Calculated properties

r2SCAN shifted to the HSE06 gap + spin-orbit coupling run on BiAuS2 [Pm] finished: computed absorption onset energy minus bandgap = 0.26 eV, energy at which direct absorption first reaches 10 per micrometre = 1.66 eV, α at 589 nm (direct transitions only) = 24 per μm, ideal PCE at 0.5 μm absorber thickness (direct transitions only) = 22.8 %
r²SCAN run on Mg-Rh-Pd-Au compound Mg4Rh2PdAu [R-3m] finished: computed band-gap energy (incl. SOC) = 0.00 eV
r2SCAN+D3(BJ) run on K2CdCl4 [C2/m], (100) surface, 17.2 Å film finished: E_vac − E_CBM = 1.98 eV
r2SCAN+rVV10 run on Tl3Ac3US8 (thallium actinium uranium sulfide) [R-3m] finished: electron effective mass m* = 3.00 m_e
optPBE-vdW run on HfTa2V3C6 [P4/mmm] finished: E_f = -0.58 eV atom⁻¹
r2SCAN+U+rVV10 run on MgCo2Si4O10F2 [C2/m] (remark: the magnetic order is undecided) finished: net spin moment = 0.32 μB/atom
r²SCAN run on Y-Co-Rh compound Y5Co2Rh [I4/mcm] (remark: metallic, and in good metals electrons carry most of the heat) finished: B/G = 5.39, speed of longitudinal sound waves = 3.81 km s⁻¹, vt = 1.47 km s⁻¹, Debye-averaged speed of sound = 1.67 km s⁻¹, θD = 174 K, amorphous limit of the lattice thermal conductivity = 0.46 W m-1 K-1
r2SCAN with HSE06 band edges run on CdZnS2 (cadmium zinc sulfide) [Pna21], N_S defect, under growth conditions most conducive to the defect, on the 4a site at (0.07, 0.61, 0.64) (remark: further charges may be stable) finished: defect formation energy with EF halfway between the VBM and CBM = 2.52 eV
r²SCAN run on YHf2Zn9 [R-3m] finished: electronic density of states N(EF) with SO coupling = 0.46 per eV per atom, E_coh (SOC) = 2.77 eV atom⁻¹
r²SCAN run on potassium europium double molybdate (KEuMo2O8) [P-1] finished: bulk elastic modulus = 52 GPa
r²SCAN run on Tl2Mn2TiSe4 [C2/m] finished: VB1–VB2 splitting in the spin channel of the VBM = 0.12 eV
r2SCAN+rVV10 run on BaIn2Te2Se2 [Cccm] finished: shear modulus of elasticity = 15.8 GPa, E-modulus = 39.7 GPa, negative ratio of transverse to axial strain = 0.26, density = 5.33 g/cm^3, bulk modulus under hydrostatic loading = 26.6 GPa, universal anisotropy factor AU = 0.32
GGA-PBEsol run on CuAgAsO3 [Pc] finished: lowest Γ-point phonon frequency excluding acoustic modes (imaginary reported as negative) = 41.85 1/cm
r²SCAN run on Sc-Mg-Au compound Sc2Mg2Au3 [R-3m] finished: ratio of absorption cross-section to particle volume for a small sphere suspended in water at wavelengths of 400 to 700 nm = 23 μm²/μm³, ratio of absorption cross-section to particle volume for a small sphere suspended in water at wavelengths of 700 to 1350 nm = 4.2 μm²/μm³
DFT-LDA run on sodium gallate (NaGaO2) [I-42d] (remark: doubtful: it relaxed to a cell whose proportions differ from the given one's by over 8%) finished: E_f = -2.16 eV atom⁻¹
r2SCAN+rVV10 run on a-SnGeTe (atomic ratio Sn:Ge:Te = 8:39:53) (remark: a learned potential made the glass) finished: density = 5.61 g/cm^3